DFT results

At the DFT-PBEsol level, BaPd (P6$_3$/mmc, #194) shows a computed E$_{gap}$ of 0.00 eV.
At the DFT (r2SCAN) level, Sr$_2$Pd$_4$Ge$_3$P (P-4m2, #115) shows a computed E$_{gap}$ of 0.00 eV.
According to hybrid DFT (HSE06), Ru$_6$Ga$_5$Sb (Immm, #71) has a computed E$_{gap}$ of 0.00 eV.
According to DFT (r2SCAN), TlBaAsO$_4$ (Pnma, #62) has a computed E$_{gap}$ of 4.25 eV.
At the hybrid DFT (HSE06) level, Na4TeO5 (P-1) shows a computed E$_{gap}$ of 4.02 eV.
According to LDA+SOC, Hf$_3$Co$_6$B$_3$Si$_2$Ge (Fmm2, #42) (biaxial ε$_∥$ = -1.5%, (001) plane) has a computed E$_{gap}$ of 0.00 eV.
According to WC, CsKAuBi (Ama2, #40) has a computed E$_{gap}$ of 0.83 eV.
At the hybrid DFT (HSE06) level, LiCuGa2Se4 (I-4) (-0.75% uniaxial strain along [110]) shows a computed E$_{gap}$ of 2.13 eV.
At the hybrid DFT (HSE06) level, K$_2$Ag$_2$SrCl$_6$ (C2/m, #12) shows a computed E$_{gap}$ of 4.41 eV.
According to DFT (r2SCAN), TaPt2Pd (Pmmn) (-1.6% biaxial strain in the (001) plane) has a computed E$_{gap}$ of 0.00 eV.
According to DFT (LDA), Nb$_3$WO$_8$ (Pm-3m, #221) has a computed E$_{gap}$ of 0.00 eV.
At the DFT-PBEsol level, Y2NiZnSi2 (Pmm2) (at 10 GPa) (remark: doubtful: it relaxed to a cell whose proportions differ from the given one's by over 8%) shows a computed E$_{gap}$ of 0.00 eV.
At the hybrid DFT (HSE06) level, Ag2HgGeTe4 (I-42m) (+0.5% biaxial strain in the (100) plane) shows a computed E$_{gap}$ of 0.23 eV.
At the DFT (r2SCAN) level, Hf$_2$Cr$_3$Ir (P6$_3$/mmc, #194) shows a computed E$_{gap}$ of 0.00 eV.
According to r2SCAN+rVV10, K$_3$AuSe$_{13}$ (P2/c, #13) has a computed E$_{gap}$ of 0.88 eV.
According to DFT (r2SCAN), La2Rh4PtAs3 (P-4m2) has a computed E$_{gap}$ of 0.00 eV.
According to hybrid DFT (HSE06), V2Al (Cmcm) (+3% biaxial strain in the (010) plane) has a computed E$_{gap}$ of 0.00 eV.
At the DFT (LDA) level, Li2HgSiS3Se (Cm) shows a computed E$_{gap}$ of 1.79 eV.
According to hybrid DFT (HSE06), CaCr2O4 (Pnma) has a computed E$_{gap}$ of 4.67 eV.
At the HISS+SOC level, NbMoS4 (Pm) shows a computed E$_{gap}$ of 0.00 eV.
According to DD-r2SCANH, β-Na$_2$S$_2$ has a computed E$_{gap}$ of 3.37 eV.
According to DFT (r2SCAN), Ca$_3$Ga$_2$Ge$_3$ (Cmcm, #63) has a computed E$_{gap}$ of 0.00 eV.
At the hybrid DFT (HSE06) level, CdAl$_4$P$_4$Se (R3m, #160) shows a computed E$_{gap}$ of 2.26 eV.
At the hybrid DFT (HSE06) level, Ca8Sn2Te9 (P-3m1) shows a computed E$_{gap}$ of 0.54 eV.
At the hybrid DFT (HSE06) level, Cu$_3$In$_2$ScO$_6$ (C2/m, #12) (fixed Cu$_3$In$_2$AlO$_6$ cell) shows a computed E$_{gap}$ of 2.69 eV.
According to DFT (LDA), Ca$_4$IrRhAg$_2$N$_2$ (I4/mmm, #139) has a computed E$_{gap}$ of 0.00 eV.
At the vdW-DF-cx level, Ta$_4$FeP (P4/mcc, #124) (biaxial ε$_∥$ = +2.4%, (001) plane) shows a computed E$_{gap}$ of 0.00 eV.
According to HSE06+D3, LaCuOSe (P4/nmm) has a computed E$_{gap}$ of 2.66 eV. As measured, LaCuOSe (P4/nmm) has a band gap of 2.8 eV (direct).
At the DFT (r2SCAN) level, La$_3$Ru$_2$ (R-3c, #167) shows a computed E$_{gap}$ of 0.00 eV.
At the vdW-DF-cx level, TiSn$_2$Pt$_2$Se$_{10}$ (P3m1, #156) (+2.4% [1-100] uniaxial strain, lateral dimensions fixed) shows a computed E$_{gap}$ of 0.00 eV.
At the HSEsol level, the (0001) surface of MoZn3 (P63/mmc) (11.1 Å film) shows a computed E$_{gap}$ of 0.00 eV.
At the GW (G0W0@r2SCAN) level, SrCaSn (Pnma, #62) shows a computed E$_{gap}$ of 0.84 eV.